* Ag2MnTi2S6 (P-31m): r2SCAN meta-GGA avg. Bader charge (Ag) 0.54 e, avg. Bader charge (Mn) 1.30 e, avg. Bader charge (Ti) 1.86 e, avg. Bader charge (S) -1.01 e
* Rb₂ZnU₃S₈ (R3m): r²SCAN+rVV10 abs(m_spin) on U (SOC) 1.76 μB, total spin moment (SOC included) 5.66 μB per formula unit
* In₂Bi (Immm): r²SCAN+rVV10 Fermi-level density of states g(EF) in the presence of SOC 0.51 per eV per atom
* LaPrPt₁₀ (Immm): r2SCAN meta-GGA near-Fermi-level density of states (DOS, window half-width ≈ 0.4 eV) 0.740 states/eV per atom, spin polarization near the Fermi level 14.73 %, maximum spin magnetic moment on a single atom 1.935 μB, PrPt₅–LaPt₅ mixing energy (P6/mmm endmembers as reference) -1.533 meV atom⁻¹
* Y₃RhIr₂InSn₂ (Amm2): r2SCAN meta-GGA bulk modulus 121 GPa
* Ag₈Ga (I4/mmm), fixed Ag₈Pb cell: WC (remark: doubtful) near-Fermi-level density of states (DOS, window half-width ≈ 0.2 eV) 0.339 states/eV per atom
* Co3Mn7O11 (P21): r²SCAN+U formation energy per atom -1.70 eV per atom
* CuGeO3 (P-1): r2SCAN meta-GGA ΔE_hull 62 meV atom⁻¹, E_coh per atom 4.60 eV per atom, ρ 5.38 g/cm3; vs measured: CuGeO3 (Pmma): density = 5.1 g/cm³ (300 K)
* CsCl-type iron monosilicide, +1% (111) biaxial strain: HSE06 hybrid DFT mean atomic volume 10.1 Å^3/atom
* Nb₃AsN (Cmcm): r2SCAN meta-GGA DOS at the Fermi level 0.50 per eV per atom
* Ba₂Y₂O₅ (P4/mmm): HSE06 hybrid DFT calculated minimum direct band gap 3.54 eV, calculated Eg^SOC 3.54 eV
* YMg₆Zn₂ (P4/mmm): r2SCAN meta-GGA (remark: elastically unstable) ρ 3.12 g/cm3
* CeNb₃O₉ (Pna2₁): r2SCAN meta-GGA (remark: the magnetic order is undecided) maximum magnetic moment on an individual atom 0.89 μB, Js 0.07 T, min(E_non-FM) − EFM 0.0 meV per magnetic atom
* Co2TaN3 (C2/m): SevenNet-0 (machine-learned potential) lowest optical-branch frequency at the BZ center (negative for an imaginary mode) -134.5 cm-1
* HfRhGe₂ (Pbam): r2SCAN meta-GGA absorptive part ε2 of the interband dielectric function averaged from 800 to 2500 nm 36
* Zr₂Co₃Pt₃ (Pmmm): r2SCAN meta-GGA Vzz(Zr) 1.58 ×10²¹ V/m², EFG asymmetry (Zr) 0.97, magnitude of the Zr quadrupole coupling constant 6.72 MHz, highest Zr NQR frequency 1.79 MHz
* BaCuScS₃ (Cmcm), Eu_Cu center, at the chemical potential limit most favorable to the defect: r²SCAN with HSE06 band edges (remark: further charges may be stable) defect formation energy at the valence band maximum (q = +1) 2.19 eV
* InPa3N6 (Cmc21): r²SCANh εs 36.0
* Pd₅IrAg₂ (P2/m): r2SCAN meta-GGA near-Fermi-level density of states (DOS, window half-width ≈ 0.2 eV) 1.159 states/eV per atom
* Fe₂Co₃, film, in (0001) orientation,, t_film ≈ 8 Å, surface ∥ parent {111}_cubic: HSE06 hybrid DFT (remark: doubtful: the cells may be in different spin or electronic states, so their differences needn't come from the stated change) near-Fermi-level density of states (DOS, window half-width ≈ 0.2 eV) 0.173 states/eV per atom, spin polarization near the Fermi level 11.63 %
* Ge₃TeSe₂ (P3m1), V_Te center: r²SCAN+rVV10 with HSE06 band edges (remark: further charges may be stable) (0/-) acceptor level above the valence band 0.00 eV, (0/-) acceptor level below the conduction band 0.69 eV, (-/2-) double acceptor level above the valence band 0.00 eV, (-/2-) double acceptor level below the conduction band 0.69 eV
* LaCrCoSi₂(104) surface (P4/nmm): r2SCAN meta-GGA surface energy 1.50 J/m²
* a-LaAlO₃, Cᵢ center, site average: HSE06 hybrid DFT (remark: this method failed its lab check; a learned potential made the glass) (0/-) acceptor level above the valence band 3.48 eV, (0/-) acceptor level below the conduction band 1.79 eV, (-/2-) double acceptor level above the valence band 4.04 eV, (-/2-) double acceptor level below the conduction band 1.23 eV, (2-/3-) triple acceptor level above the valence band 4.01 eV, (2-/3-) triple acceptor level below the conduction band 1.26 eV
* AgSbTe₂ (silver antimony telluride) (R3̄m), electron carriers: HSE06+SOC absolute Seebeck coefficient S(T = 600 K) at doping level N = 1e+18 cm⁻³ 27 μV/K, absolute Seebeck coefficient S(T = 600 K) at doping level N = 1e+19 cm⁻³ 25 μV/K, absolute Seebeck coefficient S(T = 600 K) at doping level N = 1e+20 cm⁻³ 8 μV/K, absolute Seebeck coefficient S(T = 600 K) at doping level N = 1e+21 cm⁻³ -55 μV/K